With DFT-r2SCAN, we obtain for Sc4GeSiC (space group Cmcm) an electrons per atom (filled shells, Sc 3d) of 1.7, a band centre from the Fermi level (filled shells, Sc 3d) of -2.48 eV, an electrons per atom (filled shells, Ge 4s) of 1.5, a band centre from the Fermi level (filled shells, Ge 4s) of -8.53 eV, an electrons per atom (filled shells, Ge 4p) of 3.5 and a band centre from the Fermi level (filled shells, Ge 4p) of -2.20 eV.